Computed values

sodium calcium vanadium oxide (NaCa3V4O12) (R-3) by PBE+U -> unit cell volume (hexagonal axes) 670.8 Å³, number of formula units Z 3
intermetallic MnFe2Ni3 (P4/mmm) by MACE-MPA-0 (machine-learned potential) -> cell volume V 69.02 Å³, number of atoms in the cell 6